First-principles data

| Crystal | Space group | Theory | Result |
|---|---|---|---|
| cubic SrF2 | Fm-3m | DFT-PBEsol | conventional cell volume 193.6 Å³; number of atoms in the cell 12; volume per atom 16.13 Å³ |
| TaBiSn2O6 | Pmm2, orthorhombic | rVV10 | conventional cell volume (Z = 1) 169.9 Å³ |
| PbNiCu2S4 | I-4, tetragonal | SevenNet-0 (machine-learned potential) | conventional cell volume (Z = 2) 321.6 Å³ |
| RbRaYWO6 | F-43m | DFT (r2SCAN) | conventional cell volume (40 atoms) 596.8 Å³ |
| Th2PNF2 | P4/nmm | DFT (r2SCAN) | conventional cell volume 209.9 Å³; number of atoms in the cell 12; volume per atom 17.49 Å³ |
| bismuth(III) telluride | Immm, orthorhombic | r2SCAN+rVV10 | conventional cell volume 358.5 Å³; number of formula units Z 2 |
| RhKSSe | R3m, rhombohedral | N12 | conventional cell volume (hexagonal axes) 253.7 Å³; number of atoms in the cell 12; volume per atom 21.14 Å³ |
| PtRhHf | P63/mmc, hexagonal | revTPSS | conventional cell volume 95.89 Å³; number of atoms in the cell 6; volume per atom 15.98 Å³ |
| Ga2InB3N6 | P3m1 | PBE+D3(BJ) | conventional cell volume (Z = 1) 131.3 Å³ |
| CaCu2SiTe4 | I-42m, tetragonal | DFT (LDA) | conventional cell volume 448.1 Å³; number of formula units Z 2 |
| SnSi3S8 | P-4, tetragonal | r2SCAN+rVV10 | conventional cell volume 277.0 Å³; number of formula units Z 1; volume per atom 23.08 Å³ |
| V3TaTi2C4 | P-3m1, trigonal | MACE-MPA-0 (machine-learned potential) | conventional cell volume (Z = 1) 117.6 Å³ |
| Pd3CoMoP5 | P21, monoclinic | r2SCAN+rVV10 | conventional cell volume 1142 Å³; number of atoms in the cell 80 |
| MoTiN | I41md, tetragonal | DFT-PBEsol | conventional cell volume 141.5 Å³; number of atoms in the cell 12; volume per atom 11.80 Å³ |
| lanthanum nickel borocarbide | I4/mmm, tetragonal | DFT (r2SCAN) | conventional cell volume 139.6 Å³; number of formula units Z 2 |
| orthorhombic lithium magnesium nitride | - | DFT-PBEsol | conventional cell volume 124.2 Å³; number of formula units Z 4; volume per atom 10.35 Å³ |